Ag3Ca4Pd (space group P4/mmm, no. 123) by r2SCAN → (ρλ)_max (worst transport axis) 13.9 ×10⁻¹⁶ Ω m²
BS3Se4Y8 (space group R-3m, no. 166) by r2SCAN → (ρλ)_max (worst transport axis) 45.2 ×10⁻¹⁶ Ω m²
Al8Hf3Ti (space group R3m, no. 160) by r2SCAN → (ρλ)_max (worst transport axis) 54.1 ×10⁻¹⁶ Ω m²
Au5Sn2Sr (space group Immm, no. 71) by r2SCAN → (ρλ)_max (worst transport axis) 17.1 ×10⁻¹⁶ Ω m²